compound, space group, theory, result
Ba2PdGa, R3m, r2SCAN+rVV10, cell volume V (hexagonal axes) 456.3 Å³; number of atoms in the cell 12
monoclinic In5Ag4AuSn2, "Cm, #8", PBEsol, cell volume V (Z = 2) 515.2 Å³
trigonal Ga2Ir2ScSr, "P-3m1, #164", SevenNet-l3i5 (machine-learned potential), cell volume V 123.9 Å³; number of formula units Z 1
PbSn4SeTe4, I4mm, AM05, cell volume V 617.2 Å³; number of atoms in the cell 20
trigonal PtSnS3Te, "P3m1, #156", r2SCAN+D3(BJ), cell volume V 137.1 Å³; number of atoms in the cell 6; volume per atom 22.85 Å³
rhombohedral Zn2PtSr, "R3m, #160", PBEsol, cell volume V (hexagonal axes) 263.3 Å³; number of formula units Z 3
orthorhombic boron monosulfide, "Pnnm, #58", r2SCAN+rVV10, cell volume V 103.0 Å³; number of atoms in the cell 8
trigonal Zr6N, "P-31m, #162", PET-MAD-S 1.6 (machine-learned potential), cell volume V 146.0 Å³; number of atoms in the cell 7
cubic AuNi4Ti, "F-43m, #216", r2SCAN-L, cell volume V 299.1 Å³; number of atoms in the cell 24; volume per atom 12.46 Å³
Bi4Se3Te3, C2/m, LDA, cell volume V 614.5 Å³; number of formula units Z 2; volume per atom 30.73 Å³
monoclinic Ga3CuK2Se6, "C2/c, #15", LDA, cell volume V 2365 Å³; number of atoms in the cell 96
monoclinic V2FeAuO7, "C2, #5", PET-OMat-S (machine-learned potential), cell volume V (22 atoms) 298.2 Å³; volume per atom 13.55 Å³
orthorhombic TaTiSi4, "F222, #22", MACE-MPA-0 (machine-learned potential), cell volume V 344.7 Å³; number of atoms in the cell 24; volume per atom 14.36 Å³
tetragonal Zn4CsSb2As, "P4/mmm, #123", PBEsol, cell volume V 204.2 Å³; number of formula units Z 1; volume per atom 25.53 Å³
HfSi2CGe2, P3m1, PBEsol, cell volume V 113.6 Å³; number of atoms in the cell 6; volume per atom 18.93 Å³
trigonal Al2InN3, "P3m1, #156", PBE, cell volume V (6 atoms) 74.22 Å³
tetragonal SnZnNa2S4, "I-42m, #121", optB88-vdW, cell volume V 400.6 Å³; number of formula units Z 2
trigonal ZrSiC2, "P3m1, #156", PBEsol, cell volume V (Z = 2) 105.3 Å³
tetragonal AgCu3Th4As4O4, "I-42m, #121", MACE-MPA-0 (machine-learned potential), cell volume V 543.8 Å³; number of formula units Z 2
hexagonal V2SbTe2, "P63/mmc, #194", rev-vdW-DF2, cell volume V 233.1 Å³; number of formula units Z 2
rhombohedral CoH3, "R-3c, #167", SevenNet-l3i5 (machine-learned potential), cell volume V (hexagonal axes) 126.2 Å³; number of formula units Z 6
HfSi2, Fddd, PET-OMat-S (machine-learned potential), cell volume V 390.5 Å³; number of formula units Z 8; volume per atom 16.27 Å³
RbPSeS2, Immm, r2SCAN+rVV10, cell volume V (Z = 4) 551.8 Å³
hexagonal Pt2IrY3Mg3, "P-62m, #189", r2SCAN+D3(BJ), cell volume V 186.0 Å³; number of formula units Z 1